Simulation summary

Compound; Space group; Theory; Remark; Result
YAsSe; #62; r2SCAN+SOC; The undoped crystal's own electrons and holes change the coefficient by 10 μV/K or more up to 10¹⁹ per cm³ at 300 K, up to 10²⁰ at 600 K and up to 10²⁰ at 900 K, and the second set's often at heavier doping and lower temperature too. Those values, of which some even have their sign reversed, hang on the gap, and on giving electrons and holes the same relaxation time. r2SCAN usually makes a gap too narrow; "undoped Seebeck coefficient with scattering by density of states (600 K) 8 μV/K; undoped Seebeck coefficient with scattering by density of states (900 K) -35 μV/K"
wurtzite AlSb; #186; HSE06+SOC; -; undoped Seebeck coefficient with scattering by density of states (900 K) 530 μV/K
Cs2SnAs2; #72; HSE06+SOC; -; undoped Seebeck coefficient with scattering by density of states (900 K) -488 μV/K
K2PdSe2; #71; r2SCAN+SOC; The undoped crystal's own electrons and holes change the coefficient by 10 μV/K or more up to 10¹⁹ per cm³ at 900 K, and the second set's often at heavier doping and lower temperature too. Those values, of which some even have their sign reversed, hang on the gap, and on giving electrons and holes the same relaxation time. r2SCAN usually makes a gap too narrow. HSE06 gives these bands a gap of 1.62 eV; "undoped Seebeck coefficient with scattering by density of states (600 K) -847 μV/K; undoped Seebeck coefficient with scattering by density of states (900 K) -592 μV/K"
BiMgO3; #146; r2SCAN+SOC; The undoped crystal's own electrons and holes change the coefficient by 10 μV/K or more up to 10¹⁸ per cm³ at 900 K, and the second set's often at heavier doping and lower temperature too. Those values hang on the gap, and on giving electrons and holes the same relaxation time. r2SCAN usually makes a gap too narrow. HSE06 gives these bands a gap of 1.97 eV; undoped Seebeck coefficient with scattering by density of states (900 K) -584 μV/K
NaMgSb; P4/nmm; r2SCAN+SOC; -; undoped Seebeck coefficient with scattering by density of states (900 K) -208 μV/K
Ag2SnTeS2; #44; r2SCAN+SOC; The undoped crystal's own electrons and holes change the coefficient by 10 μV/K or more up to 10¹⁹ per cm³ at 600 K and up to 10¹⁹ at 900 K, and the second set's often at heavier doping and lower temperature too. Those values, of which some even have their sign reversed, hang on the gap, and on giving electrons and holes the same relaxation time. r2SCAN usually makes a gap too narrow. HSE06 gives these bands a gap of 0.94 eV; "undoped Seebeck coefficient with scattering by density of states (300 K) -621 μV/K; undoped Seebeck coefficient with scattering by density of states (600 K) -300 μV/K; undoped Seebeck coefficient with scattering by density of states (900 K) -197 μV/K"
ThReB4; Cmmm; HSE06+SOC; -; "undoped Seebeck coefficient with scattering by density of states (300 K) -9 μV/K; undoped Seebeck coefficient with scattering by density of states (600 K) -15 μV/K; undoped Seebeck coefficient with scattering by density of states (900 K) -20 μV/K"
CdGaPS; #160; r2SCAN+SOC; -; undoped Seebeck coefficient with scattering by density of states (900 K) -916 μV/K
AuO; #15; r2SCAN+SOC; The undoped crystal's own electrons and holes change the coefficient by 10 μV/K or more up to 10²⁰ per cm³ at 300 K, up to 10²¹ at 600 K and up to 10²¹ at 900 K, and the second set's often at heavier doping and lower temperature too. Those values, of which some even have their sign reversed, hang on the overlap, and on giving electrons and holes the same relaxation time. r2SCAN can close a real gap. HSE06 gives these bands a gap of 0.08 eV; "undoped Seebeck coefficient with scattering by density of states (300 K) 22 μV/K; undoped Seebeck coefficient with scattering by density of states (600 K) 12 μV/K; undoped Seebeck coefficient with scattering by density of states (900 K) 18 μV/K"
BaAlSiH; #156; HSE06+SOC; -; "undoped Seebeck coefficient with scattering by density of states (600 K) -272 μV/K; undoped Seebeck coefficient with scattering by density of states (900 K) -337 μV/K"
La2Ag2O2TeSe; #99; r2SCAN+SOC; -; undoped Seebeck coefficient with scattering by density of states (900 K) -664 μV/K
LaBi3S6; #11; HSE06+SOC; -; undoped Seebeck coefficient with scattering by density of states (900 K) -516 μV/K
half-Heusler LuNiBi; -; r2SCAN+SOC; The undoped crystal's own electrons and holes change the coefficient by 10 μV/K or more up to 10¹⁹ per cm³ at 300 K, up to 10²⁰ at 600 K and up to 10²⁰ at 900 K, and the second set's often at heavier doping and lower temperature too. Those values, of which some even have their sign reversed, hang on the gap, and on giving electrons and holes the same relaxation time. HSE06 gives these bands a gap of 0.09 eV; "undoped Seebeck coefficient with scattering by density of states (300 K) 246 μV/K; undoped Seebeck coefficient with scattering by density of states (600 K) 145 μV/K; undoped Seebeck coefficient with scattering by density of states (900 K) 106 μV/K"
Mo3Te2S4; #156; HSE06+SOC; -; "undoped Seebeck coefficient with scattering by density of states (600 K) -29 μV/K; undoped Seebeck coefficient with scattering by density of states (900 K) -40 μV/K"
Ti2Ru3As2; #160; HSE06+SOC; -; "undoped Seebeck coefficient with scattering by density of states (600 K) 275 μV/K; undoped Seebeck coefficient with scattering by density of states (900 K) 274 μV/K"
AgIn5Te8; #111; r2SCAN+SOC; The undoped crystal's own electrons and holes change the coefficient by 10 μV/K or more up to 10¹⁸ per cm³ at 600 K and up to 10¹⁹ at 900 K, and the second set's often at heavier doping and lower temperature too. Those values, of which some even have their sign reversed, hang on the gap, and on giving electrons and holes the same relaxation time. r2SCAN usually makes a gap too narrow. HSE06 gives these bands a gap of 0.90 eV; "undoped Seebeck coefficient with scattering by density of states (300 K) -908 μV/K; undoped Seebeck coefficient with scattering by density of states (600 K) -475 μV/K; undoped Seebeck coefficient with scattering by density of states (900 K) -313 μV/K"
YAgSn; #186; r2SCAN+SOC; The undoped crystal's own electrons and holes change the coefficient by 10 μV/K or more up to 10²⁰ per cm³ at 300 K, up to 10²⁰ at 600 K and up to 10²¹ at 900 K, and the second set's often at heavier doping and lower temperature too. Those values, of which some even have their sign reversed, hang on the overlap, and on giving electrons and holes the same relaxation time. r2SCAN can close a real gap. HSE06 gives these bands no gap; "undoped Seebeck coefficient with scattering by density of states (300 K) 12 μV/K; undoped Seebeck coefficient with scattering by density of states (600 K) 26 μV/K; undoped Seebeck coefficient with scattering by density of states (900 K) 28 μV/K"
AgInS2; #166; HSE06+SOC; -; "undoped Seebeck coefficient with scattering by density of states (600 K) -716 μV/K; undoped Seebeck coefficient with scattering by density of states (900 K) -490 μV/K"
AgCuIn2Te4; #121; HSE06+SOC; -; "undoped Seebeck coefficient with scattering by density of states (300 K) -865 μV/K; undoped Seebeck coefficient with scattering by density of states (600 K) -430 μV/K; undoped Seebeck coefficient with scattering by density of states (900 K) -287 μV/K"
Sr2Mg2P3; #12; HSE06+SOC; -; "undoped Seebeck coefficient with scattering by density of states (600 K) -108 μV/K; undoped Seebeck coefficient with scattering by density of states (900 K) -63 μV/K"
CuNbF6; #225; r2SCAN+SOC; The undoped crystal's own electrons and holes change the coefficient by 10 μV/K or more up to 10¹⁹ per cm³ at 600 K and up to 10²⁰ at 900 K, and the second set's often at heavier doping and lower temperature too. Those values hang on the gap, and on giving electrons and holes the same relaxation time. r2SCAN usually makes a gap too narrow. HSE06 gives these bands a gap of 1.89 eV; "undoped Seebeck coefficient with scattering by density of states (300 K) 314 μV/K; undoped Seebeck coefficient with scattering by density of states (600 K) 414 μV/K; undoped Seebeck coefficient with scattering by density of states (900 K) 336 μV/K"
BaBi2Se4; #63; r2SCAN+SOC; The undoped crystal's own electrons and holes change the coefficient by 10 μV/K or more up to 10¹⁹ per cm³ at 600 K and up to 10²⁰ at 900 K, and the second set's often at heavier doping and lower temperature too. Those values, of which some even have their sign reversed, hang on the gap, and on giving electrons and holes the same relaxation time. r2SCAN usually makes a gap too narrow. HSE06 gives these bands a gap of 0.38 eV; "undoped Seebeck coefficient with scattering by density of states (300 K) -418 μV/K; undoped Seebeck coefficient with scattering by density of states (600 K) -208 μV/K; undoped Seebeck coefficient with scattering by density of states (900 K) -139 μV/K"
BaLaAgTe2Se; Cmcm; r2SCAN+SOC; -; "undoped Seebeck coefficient with scattering by density of states (600 K) -404 μV/K; undoped Seebeck coefficient with scattering by density of states (900 K) -357 μV/K"